K3MnPu2Se6 in C2/m | r2SCAN+rVV10 | states at Fermi level with spin-orbit coupling: 0.42 per eV per atom
CaNi2Ir3 in P6/mmm | r²SCAN | states at Fermi level with spin-orbit coupling: 0.93 per eV per atom | cohesive energy with spin-orbit coupling: 5.29 eV/atom
SrHfP2 in R-3m | r²SCAN | states at Fermi level with spin-orbit coupling: 0.09 per eV per atom
HfNb2Pd9 in I4/mmm | r²SCAN | states at Fermi level with spin-orbit coupling: 0.36 per eV per atom
Bi2Nb3S6 in P63/mcm | r²SCAN | states at Fermi level with spin-orbit coupling: 0.32 per eV per atom
GeSb2Te4 (GST124) in R3m | r2SCAN+rVV10 | states at Fermi level with spin-orbit coupling: 0.007 per eV per atom
MnSbSe in P21/c | r²SCAN | states at Fermi level with spin-orbit coupling: 0.25 per eV per atom
ScHf2Fe4Ge4 in Immm | r²SCAN | states at Fermi level with spin-orbit coupling: 0.44 per eV per atom